DFT results

Formula  Space group  System  Functional  Remark  Result
Sr4Pd5P5  Cmcm, No. 63  -  DFT (r2SCAN)  -  bulk elastic modulus 91 GPa
Sc3IrGa2AlGe2  Amm2, No. 38  -  DFT (r2SCAN)  -  Vzz(Ga) -8.59 ×10²¹ V/m²; (Vxx − Vyy)/Vzz at the Ga site 0.52; magnitude of e²qQ/h at the Ga site 35.5 MHz; maximum gallium nuclear quadrupole resonance (NQR) frequency 18.5 MHz; Vzz(Al) -3.33 ×10²¹ V/m²; (Vxx − Vyy)/Vzz at the Al site 0.44
TaV2Sn  P4/mmm  -  DFT (r2SCAN)  -  reflectivity (450 nm) 50 %; reflectivity (550 nm) 56 %; reflectivity (633 nm) 56 %; reflectivity (650 nm) 56 %
La23TcO24(SO)(O2)11  Pm, No. 6  -  DFT (r2SCAN)  -  computed energy band gap 1.35 eV
Fe(110)–rock salt-structured HfC(110) interface  -  -  r2SCAN+rVV10  -  interfacial separation 1.90 Å
CdZn2BiSb  P3m1, No. 156  3 + 3 superlattice  r2SCAN-L  doubtful: it includes the strain energy of another functional's geometry  E_f 0.04 eV per atom
AuScTe2  P-421m  -  r2SCAN shifted to the HSE06 gap + SOC  -  refractive index in the long-wavelength limit 3.90; optical dielectric constant 15.2; refractive index at 589 nm 4.80; Δn (long-wavelength limit) 0.336; birefringence at 589 nm 0.753; photon energy hν at the 1 per micron onset of direct absorption 0.70 eV
Zn3BeSe4  I-42m, No. 121  Vac_Be  r2SCAN with HSE06 band edges  -  (-/2-) defect level above the top of the valence band 1.01 eV; (-/2-) defect level below the bottom of the conduction band 1.97 eV
ordered Hf0.5Zr2.5Rh2Cu  I4mm, No. 107  +3% biaxial strain in the (110) plane  r2SCAN-L  -  density of states within about 0.4 eV of the Fermi energy 0.897 states/eV per atom
ordered Cd0.5Zn0.5Te0.5Se0.5  R3m, No. 160  -  r2SCAN+rVV10 and r2SCAN  -  longitudinal piezoelectric e constant maximised over direction 0.13 C/m2; maximum longitudinal piezoelectric strain coefficient 2.2 pC/N; largest shear component of the piezoelectric strain tensor 3.7 pC/N; magnitude of the hydrostatic piezoelectric strain constant 0.1 pC/N; maximum longitudinal g coefficient 24.5 mV m/N; max. thickness-mode k² 0.2 %
FeCoGa  I4mm, No. 107  -  DFT (PBEsol)  -  wavenumber of the lowest-lying optical phonon at the Brillouin zone centre (negative if imaginary) 213.4 cm⁻¹
V2O3F3  P1  -  r2SCAN+U  -  Néel transition temperature 49 K; mean-field transition temperature TMF 76 K; Weiss constant θ 27 K; energy width of the spin-wave spectrum 63 meV; maximum spin-wave velocity 15 km s⁻¹; lowest magnon velocity 5.5 km s⁻¹
ZrGa/CdSe(0001) interface  -  -  r2SCAN with HSE06 band edges  this method failed its lab check  electron Schottky barrier -0.50 eV; hole Schottky barrier 1.92 eV
KCm2F8  C2/m, No. 12  -  DFT (r2SCAN)  -  Drude plasma energy ħΩ_p 0.60 eV; root mean square (RMS) electron velocity on the Fermi surface 0.53 ×10⁵ m/s; resistivity–mean free path product (ρλ) 84.0 ×10⁻¹⁶ Ω m²; minimum unscreened plasma frequency 0.31 eV; maximum plasma energy ħω_p 0.94 eV; ρ0λ along the best axis 39.4 ×10⁻¹⁶ Ω m²
ScRh2Sn  P4/mmm, No. 123  -  DFT (r2SCAN)  -  imaginary part of the interband dielectric function at 0.5 eV 45; imaginary part of the interband dielectric function at 0.75 eV 25; imaginary part of the interband dielectric function at 1 eV 14; imaginary part of the interband dielectric function at 1.25 eV 14; imaginary part of the interband dielectric function at 1.5 eV 19; imaginary part of the interband dielectric function at 2 eV 16
Ba2YFeO6  Fm-3m, No. 225  -  r2SCAN+U and HSE06  -  optical dielectric constant 5.84; ionic contribution to the dielectric constant 19.4; index of refraction (n) 2.42; birefringence magnitude 0.000; below-gap reflectance 0.172; electronic polarizability volume 20.3 Å³ per formula unit